{"compound": "AgCO2F2", "space_group": "P2_1/c", "system": "start: HSE06", "method": "DFT (HSE06)", "band gap of the HSE06 run from which G0W0 starts [eV]": 2.79}